Calculated properties

Task: estimate the r2SCAN result for B2 PdLu.
Answer: conventional cell volume (2 atoms) 40.12 Å³

Q: What does vdW-DF2 give for rock-salt YbSe?
A: The conventional cell volume is 220.7 Å³ and the number of atoms in the cell is 8.

Q: What does r2SCAN+D3(BJ) give for Nb$_2$ZrTe$_6$ [C2/m]?
A: The conventional cell volume is 496.6 Å³ and the number of formula units Z is 2.

Task: estimate the r2SCAN+rVV10 result for Zn4PF5 [P21].
Answer: conventional cell volume 550.4 Å³ and number of formula units Z 4

Q: What does r2SCAN give for Mg2Y3Sc [P4/mmm]?
A: The conventional cell volume (6 atoms) is 169.7 Å³ and the volume per atom is 28.28 Å³.

Task: estimate the r2SCAN result for ErAu2In [Fm-3m].
Answer: conventional cell volume 328.0 Å³ and number of atoms in the cell 16

Q: What does SevenNet-l3i5 (machine-learned potential) give for La2ScS3 [Immm]?
A: The conventional cell volume is 272.8 Å³ and the number of atoms in the cell is 12.

Q: What does r2SCAN give for BeCaC [Pnma]?
A: The conventional cell volume is 156.7 Å³, the number of atoms in the cell is 12 and the volume per atom is 13.06 Å³.

Task: estimate the HSE06 result for TiNb2Pt4Al [R-3m].
Answer: conventional cell volume (hexagonal axes) 382.5 Å³ and number of atoms in the cell 24

Q: What does r2SCAN+SOC give for NiIrMo$_2$ [Pmm2]?
A: The conventional cell volume (4 atoms) is 55.76 Å³.

Task: estimate the r2SCAN+U+rVV10 result for Ti$_4$Ag$_8$LiCl$_{24}$ [C2/m].
Answer: conventional cell volume 1723 Å³, number of atoms in the cell 74 and volume per atom 23.28 Å³

Q: What does r2SCAN give for AgCs$_3$H$_4$ [Imm2]?
A: The conventional cell volume is 406.8 Å³ and the number of formula units Z is 2.

Q: What does HSE06 give for awaruite (FeNi$_3$)?
A: The conventional cell volume is 45.05 Å³, the number of formula units Z is 1 and the volume per atom is 11.26 Å³.

Q: What does PBEsol give for Zn$_2$SnMgO$_4$ [P1]?
A: The conventional cell volume (8 atoms) is 104.8 Å³.

Task: estimate the r2SCAN result for NiLi$_2$H$_2$ [I4/mmm].
Answer: conventional cell volume (Z = 2) 84.50 Å³

Q: What does r2SCAN+rVV10 give for InCsAs$_4$ [C2]?
A: The conventional cell volume (12 atoms) is 387.2 Å³ and the volume per atom is 32.27 Å³.

Q: What does r2SCAN give for BiLuF$_6$ [Pmn2$_1$]?
A: The conventional cell volume (Z = 2) is 207.0 Å³ and the volume per atom is 12.94 Å³.

Task: estimate the r2SCAN result for Ag5Cl2F3 [C2/m].
Answer: conventional cell volume 344.2 Å³, number of formula units Z 2 and volume per atom 17.21 Å³

Task: estimate the PBEsol result for PbSiGe$_2$ [P3m1].
Answer: conventional cell volume 107.9 Å³ and number of formula units Z 1

Task: estimate the r2SCAN+rVV10 result for RhHgCsCl$_6$ [P312].
Answer: conventional cell volume 283.9 Å³, number of formula units Z 1 and volume per atom 31.55 Å³

Q: What does r2SCAN give for Al4NPSbAs [I-4]?
A: The conventional cell volume is 312.1 Å³ and the number of atoms in the cell is 16.

Q: What does r2SCAN+rVV10 give for BaCsPS$_4$ [Pnma]?
A: The conventional cell volume (Z = 4) is 793.5 Å³.

Q: What does r2SCAN+rVV10 give for MgSbTe [R3m]?
A: The conventional cell volume (hexagonal axes) is 2336 Å³ and the number of formula units Z is 24.

Q: What does r2SCAN+rVV10 give for In$_3$Cu$_2$Co [C2/m]?
A: The conventional cell volume is 187.8 Å³ and the number of atoms in the cell is 12.